First-principles data

Sr3EuN2I2 (space group P3m1) by r2SCAN+rVV10 -> hull distance 12 meV atom⁻¹, E_coh 3.96 eV/atom, ρ 5.55 g/cm³, formation energy per atom including spin-orbit coupling -1.361 eV/atom